DFT results

| Compound | Space group | Method | Result |
|---|---|---|---|
| BaCuZnF7 | P2_1/c | DFT (r2SCAN) | distance between the nearest copper and fluorine atoms 1.85 Å; distance between the nearest zinc and fluorine atoms 1.90 Å; distance between the nearest barium and fluorine atoms 2.61 Å |
| Ca6Sn2ON | Fm-3m | DFT (r2SCAN) | distance between the nearest calcium and nitrogen atoms 2.40 Å; distance between the nearest calcium and oxygen atoms 2.45 Å; distance between the nearest calcium and tin atoms 3.43 Å |
| V3TeI4Br3 | P1 | r²SCAN+U+rVV10 | distance between the nearest vanadium and bromine atoms 2.54 Å; distance between the nearest vanadium and tellurium atoms 2.67 Å; distance between the nearest vanadium and iodine atoms 2.72 Å |
| Pb2HgO2Cl2 | C2/m | r²SCAN+rVV10 | distance between the nearest mercury and oxygen atoms 2.03 Å; distance between the nearest lead and oxygen atoms 2.37 Å; distance between the nearest mercury and chlorine atoms 3.03 Å |